| Compound | Space group | Case | Functional | Remark | Result |
|---|---|---|---|---|---|
| K₂PtC₂ | P3̄m1 | hydrogen in an interstitial position | the study of a defect (r2SCAN+rVV10, against HSE06's band edges) | - | formation energy of the defect with the Fermi level at mid-gap, under growth conditions that favour it 1.35 eV |
| Ba₆PuO₈ | Fm3̄m | - | r2SCAN shifted to the HSE06 gap | - | photon energy at which the direct absorption coefficient reaches 10 μm⁻¹ 5.86 eV; coefficient of direct absorption for 589 nm light 0.00 per μm; ideal solar cell efficiency for a 0.5 μm thick absorber with direct absorption only 1.0 % |
| perovskite LaTmO₃ | - | cerium substituting for lanthanum | r2SCAN with HSE06 band edges | - | PL band width W(300 K) for electron capture by the +1 state 0.68 eV |
| CuMgO₂ | I4₁/amd | at T = 600 K | r2SCAN meta-GGA | - | wavenumber below which vibrational modes carry 50% of the heat current 93 cm-1; wavenumber below which vibrational modes carry 90% of the heat current 291 cm-1 |
| Co7Pt | Fm-3m | double counting: fixed, bands: pbesol, kelvin: 600 | PBEsol+DMFT at 600 K with a fixed double counting | - | relative DMFT spectral weight of the magnetic ions at the poorer gap edge (taken as 0 for no gap or a gap set by a wide band) 0.00 % |
| Mg₂Zn₄SeTe₅ | P3m1 | - | DFT (PBEsol) | - | lowest zone-center optical phonon frequency (negative if imaginary) 22.37 cm-1 |
| Mg₃In₄Bi₅ | C2/m | - | r2SCAN+rVV10 | - | CIELAB lightness L* 85; a* -1; CIELAB yellow-blue coordinate b* -1; CIELAB chroma 1 |
| strontium orthogermanate(111) surface | Fddd | Sr-terminated, with O beneath, from the bulk band edges | r2SCAN meta-GGA | - | surface electron affinity χ -0.4 eV |
| Ag₅Al₃ | Pmm2 | - | r2SCAN meta-GGA | - | Ag–Al nearest-neighbor distance 2.76 Å; closest Ag–Ag contact distance 2.77 Å |
| Gd₃Te₂Se | P3̄m1 | - | r2SCAN meta-GGA | not the ground state | average DOS within approximately ±0.2 eV of the Fermi level 0.789 states/eV per atom; near-E_F spin polarization -18.54 %; largest local spin magnetic moment μ_spin 6.829 μ_B |
| Ca2Au2Zn3 | C2/m | - | r2SCAN meta-GGA | - | single-crystal elastic constant C44 41.4 GPa; single-crystal elastic constant C55 21.4 GPa; single-crystal elastic constant C66 24.1 GPa; single-crystal elastic constant C15 2.3 GPa; single-crystal elastic constant C25 -2.5 GPa; single-crystal elastic constant C35 8.4 GPa |
| Pb2MgWO6 | Fm-3m | - | r2SCAN meta-GGA | - | electron effective mass 1.30 m_e |
| Ti2VSi3 | Amm2 | at 12 GPa | DFT (PBEsol) | - | V/N 13 Å^3/atom |
| MnNi6Rh5 | Immm | - | r2SCAN meta-GGA | - | formation energy from the elements 0.0 eV/atom |
| HfNbSnS₆ | P312 | - | r2SCAN+rVV10 | - | calculated VBM–CBM gap 0.0 eV |
| GaAl4P2N3 | C2 | - | PBEsol+D3(BJ) | doubtful: it includes the strain energy of another functional's geometry | formation energy from the elements -0.9 eV/atom |